{"compound": "TiO(001) (C2/m)/Zr9S2(101) (I41/amd)", "method": "r2SCAN+rVV10", "W_sep [J/m^2]": 2.84, "minimum interfacial distance [Å]": 2.04, "work function of TiO minus that of Zr9S2 [eV]": 0.61}
{"compound": "TaSi2(0001) (P6422)/AlN(11-20) (P63mc), lattice match 2", "method": "r2SCAN+rVV10", "remark": "this method failed a lab check: work of separation", "W_sep [J/m^2]": 2.36}
{"compound": "Fe(110) on AlF3(11−20) (rhombohedral trifluoride structure)", "method": "r2SCAN+rVV10", "remark": "this method failed a lab check: a work of adhesion's change between two substrates", "W_sep [J/m^2]": 0.590, "work of adhesion (capped at twice the metal surface energy) [J/m^2]": 0.592, "angle of contact [degrees]": 142}
{"compound": "NbP(101) (I41md)/NbSe2(0001) (P63/mmc)", "method": "r2SCAN+rVV10", "W_sep [J/m^2]": 1.24, "minimum interfacial distance [Å]": 2.33, "work function of NbP minus that of NbSe2 [eV]": -1.29}
{"compound": "ZnO(11−20) with an Au(111) overlayer", "method": "r2SCAN+rVV10", "remark": "this method failed a lab check: a work of adhesion's change between two substrates", "W_sep [J/m^2]": 0.980, "work of adhesion (capped at twice the metal surface energy) [J/m^2]": 0.977, "angle of contact [degrees]": 102}
{"compound": "MgO(100) (Fm-3m)/BaMgF4(010) (Cmc21)", "method": "r2SCAN+rVV10", "W_sep [J/m^2]": 0.692, "minimum interfacial distance [Å]": 2.03, "interface dipole potential [eV]": 0.325}
{"compound": "MgMoN2(0001) (P63/mmc)/TiO2(101) (I41/amd)", "method": "r2SCAN+rVV10", "W_sep [J/m^2]": 2.01, "minimum interfacial distance [Å]": 1.94}
{"compound": "Pt2B(0001) (P63/mmc)/SnSe(010) (Cmcm)", "method": "r2SCAN+rVV10", "remark": "this method failed a lab check: work of separation", "W_sep [J/m^2]": 1.55}
{"compound": "Pm(0001) (P63/mmc)/Si3N4(10-10) (P31c)", "method": "r2SCAN+rVV10", "remark": "this method failed a lab check: work of separation", "W_sep [J/m^2]": 3.51}
{"compound": "P63/mmc BN(0001) on Pnma MgB4(100)", "method": "r2SCAN+rVV10", "W_sep [J/m^2]": 0.388, "minimum interfacial distance [Å]": 2.66, "interface dipole potential [eV]": -0.925}
{"compound": "Mo(110) on TaN-ended Ta2N(11−21) (ε-Fe2N structure)", "method": "r2SCAN+rVV10", "W_sep [J/m^2]": 4.62, "work of adhesion (capped at twice the metal surface energy) [J/m^2]": 4.62, "angle of contact [degrees]": 68.3, "interfacial separation [Å]": 2.31}
{"compound": "P42/mnm Ti2N(210) on Fd-3m LaRu2(111)", "method": "r2SCAN+rVV10", "W_sep [J/m^2]": 3.26, "minimum interfacial distance [Å]": 2.01}